Simulation summary

r2SCAN0 predicts that Fe2TiO4 (Imma) has a spin moment of Fe of 3.48 μB. In experiments on Fe2TiO4 (phase not stated), the ordered moment is 4.2 μB (for Fe, 4.2 K).